LaGe (space group Cmcm) by LDA => volume of the conventional unit cell 202.6 Å³, number of atoms in the cell 8
IrPt2Al2 (space group P-3m1) by vdW-DF-cx => volume of the conventional unit cell (Z = 1) 76.67 Å³